r²SCAN gives PrRuSi (P4/nmm) an interband ε2 (3 eV) of 12 and an interband ε2 (5 eV) of 10. r²SCAN predicts that Co7Pd (Fm-3m) has an interband ε2 (3 eV) of 16 and an interband ε2 (5 eV) of 5.3. r²SCAN predicts that V₄C₂AsS (P-6m2) has an interband ε2 (0.5 eV) of 104, an interband ε2 (0.75 eV) of 73, an interband ε2 (1 eV) of 45, an interband ε2 (1.25 eV) of 33, an interband ε2 (1.5 eV) of 25 and an interband ε2 (2 eV) of 16. r²SCAN predicts that Al₂Cu₄Zr₃ (C2/m) has an interband ε2 (3 eV) of 12 and an interband ε2 (5 eV) of 11. r2SCAN+rVV10 gives InRb₄Ge₃Br₁₂ (Im-3m) an interband ε2 (3 eV) of 3.3 and an interband ε2 (5 eV) of 2.2. r²SCAN gives Sr2CuZn3 (Fmmm) an interband ε2 (0.5 eV) of 59, an interband ε2 (0.75 eV) of 21, an interband ε2 (1 eV) of 11, an interband ε2 (1.25 eV) of 17, an interband ε2 (1.5 eV) of 18 and an interband ε2 (2 eV) of 6.6. r²SCAN predicts that Zn₄Ni₃Mn (Immm) has an interband ε2 (0.5 eV) of 87, an interband ε2 (0.75 eV) of 55, an interband ε2 (1 eV) of 41, an interband ε2 (1.25 eV) of 35, an interband ε2 (1.5 eV) of 31 and an interband ε2 (2 eV) of 18. r²SCAN gives CrMo₆W (P4/mmm) an interband ε2 (0.5 eV) of 116, an interband ε2 (0.75 eV) of 117, an interband ε2 (1 eV) of 52, an interband ε2 (1.25 eV) of 35, an interband ε2 (1.5 eV) of 29 and an interband ε2 (2 eV) of 29.